Crystal  Space group  Method  Result
monoclinic In₅GaN₆  Cm, #8  GFN1-xTB (tight binding)  conventional cell volume 396.7 Å³; number of formula units Z 2; volume per atom 16.53 Å³
tetragonal Mg₄Co  I4/m, #87  WC  conventional cell volume 181.7 Å³; number of atoms in the cell 10
trigonal ZrTa  P3̄m1, #164  PET-OMAD-S (machine-learned potential)  conventional cell volume (4 atoms) 79.58 Å³
beta-copper(I) chloride  -  CHGNet 0.3.0+D3(BJ) (machine-learned potential)  conventional cell volume 74.81 Å³; number of atoms in the cell 4
orthorhombic K₃AgCl₄  Pmm2, #25  r2SCAN  conventional cell volume (8 atoms) 228.6 Å³; volume per atom 28.57 Å³
hexagonal RbY₂TlS₄  P6̄m2, #187  r2SCAN  conventional cell volume 214.2 Å³; number of formula units Z 1
titanium dioxide (anatase)  -  PBEsol  conventional cell volume (12 atoms) 136.2 Å³
Cs2AgYBr6  Fm-3m  PET-OMAD-S (machine-learned potential)  conventional cell volume (40 atoms) 1366 Å³
cubic ZrNb₂  Fd3̄m, #227  r2SCAN  conventional cell volume 482.9 Å³; number of formula units Z 8
hexagonal Nb₄InAlC₂  P6̄m2, #187  MACE-MPA-0 (machine-learned potential)  conventional cell volume 124.3 Å³; number of atoms in the cell 8
rhombohedral CdZnO₂  R3m, #160  LDA  conventional cell volume (hexagonal axes, 12 atoms) 158.0 Å³
Mo6IrSi  Pm-3  r2SCAN  conventional cell volume (Z = 1) 119.8 Å³; volume per atom 14.98 Å³
CsBiSn2Br8  P-1  r2SCAN+rVV10  conventional cell volume (12 atoms) 437.8 Å³
monoclinic Ga₂AlBN₂P₂  Pm, #6  PBEsol  conventional cell volume (8 atoms) 107.3 Å³; volume per atom 13.41 Å³
tetragonal CsAuCl3 perovskite  I4/mmm  r2SCANh  conventional cell volume 615.6 Å³; number of formula units Z 4
tetragonal Ca₃AsBrCl₂  P4/mmm, #123  PBEsol  conventional cell volume (7 atoms) 190.4 Å³